DFT results

Q: What does r2SCAN+rVV10 give for triclinic C14H24N6Rb2 in No. 2?
A: The second-order elastic constant C45 is -0.9 GPa, the second-order elastic constant C46 is -1.2 GPa and the second-order elastic constant C56 is -0.1 GPa.

Q: What does r2SCAN+U give for tetragonal ScGeMoO6 in No. 102?
A: The second-order elastic constant C11 is 313 GPa, the second-order elastic constant C12 is 197 GPa, the second-order elastic constant C13 is 163 GPa, the second-order elastic constant C33 is 430 GPa, the second-order elastic constant C44 is 111 GPa and the second-order elastic constant C66 is 218 GPa.

Task: estimate the r²SCAN result for triclinic Nb3Se5 in No. 1.
Answer: second-order elastic constant C11 173 GPa, second-order elastic constant C12 41.2 GPa, second-order elastic constant C13 45.4 GPa, second-order elastic constant C22 121 GPa, second-order elastic constant C23 39.6 GPa and second-order elastic constant C33 156 GPa

Task: estimate the r2SCAN+U result for triclinic Zn2FeV3O11 in No. 2.
Answer: second-order elastic constant C11 215 GPa, second-order elastic constant C12 102 GPa, second-order elastic constant C13 108 GPa, second-order elastic constant C22 201 GPa, second-order elastic constant C23 95.1 GPa and second-order elastic constant C33 176 GPa

Task: estimate the r2SCAN+rVV10 result for monoclinic La4GeSbTe2 in No. 10.
Answer: second-order elastic constant C44 49.3 GPa, second-order elastic constant C55 48.4 GPa, second-order elastic constant C66 35.8 GPa, second-order elastic constant C15 -19.7 GPa, second-order elastic constant C25 20.4 GPa and second-order elastic constant C35 0.1 GPa

Q: What does r²SCAN give for rhombohedral ScPt3Ga3 in No. 148?
A: The second-order elastic constant C15 is -3.9 GPa.

Q: What does r²SCAN give for Nb4Mo in I4/m?
A: The second-order elastic constant C11 is 245 GPa, the second-order elastic constant C12 is 165 GPa, the second-order elastic constant C13 is 152 GPa, the second-order elastic constant C33 is 285 GPa, the second-order elastic constant C44 is 19.8 GPa and the second-order elastic constant C66 is 58.0 GPa.

Task: estimate the r²SCAN result for Sr2Ca2P2O in I4/mmm.
Answer: second-order elastic constant C11 136 GPa, second-order elastic constant C12 29.1 GPa, second-order elastic constant C13 26.6 GPa, second-order elastic constant C33 118 GPa, second-order elastic constant C44 38.7 GPa and second-order elastic constant C66 50.4 GPa

Task: estimate the r2SCAN+U and HSE06 result for rhombohedral ScIn2CrO6 in No. 146.
Answer: second-order elastic constant C15 -1.0 GPa

Q: What does r2SCAN+rVV10 give for orthorhombic LuSI in No. 59?
A: The second-order elastic constant C44 is 11.0 GPa, the second-order elastic constant C55 is 13.3 GPa and the second-order elastic constant C66 is 24.9 GPa.

Q: What does r2SCAN+rVV10 and r2SCAN give for orthorhombic BaSrMgAsP in No. 36?
A: The second-order elastic constant C11 is 94.6 GPa, the second-order elastic constant C12 is 30.6 GPa, the second-order elastic constant C13 is 26.1 GPa, the second-order elastic constant C22 is 77.1 GPa, the second-order elastic constant C23 is 29.5 GPa and the second-order elastic constant C33 is 58.7 GPa.

Task: estimate the r²SCAN result for rhombohedral Pd4GaAl3 in No. 166.
Answer: second-order elastic constant C11 262 GPa, second-order elastic constant C12 133 GPa, second-order elastic constant C13 114 GPa, second-order elastic constant C33 280 GPa, second-order elastic constant C44 44.6 GPa and second-order elastic constant C14 -27.6 GPa